DFT results

Calculations on rhombohedral TaAg2SbO6 in R-3 with r2SCAN yield a total spin moment per formula unit of 0.00 μB. Calculations on orthorhombic IrNi3 in Pnma with r2SCAN yield a total spin moment per formula unit of 2.67 μB. With r2SCAN, we obtain for tetragonal Pb4Cu2VZr in P4mm (remark: another spin order may be lower) a total spin moment per formula unit of 2.65 μB. Calculations on orthorhombic Mn3Cs2S4 in Ibam with r2SCAN+U yield a total spin moment per formula unit of 0.00 μB. Calculations on orthorhombic Ta3Ti2HfYN10 in Amm2 with r2SCAN yield a total spin moment per formula unit of 0.00 μB. Calculations on hexagonal NiVGe in P-62m with r2SCAN (remark: another spin order may be lower) yield a total spin moment per formula unit of 1.72 μB. Calculations on VNbO4 in P-4m2 with WC (remark: another spin order may be lower) yield a total spin moment per formula unit of 1.98 μB. Calculations on monoclinic Ni2PtFe4Mn in Cm with PBEsol (remark: another spin order may be lower) yield a total spin moment per formula unit of 15.40 μB.